Calculated properties

ScCrS3 (P6322) | HSE06+D3 | energy of formation -1.60 eV/atom
Pb2BiO2(PO4) (Cmc21) | r2SCAN | density 7.88 g/cm³ | energy above competing phases 11 meV/atom | cohesive energy 4.62 eV/atom
Mg3NbON3 (Cm) | r2SCAN+rVV10 | net moment 0.00 μB/atom
CrHF2 (I41/amd) | r2SCAN+U | volume 14.7 Å³/atom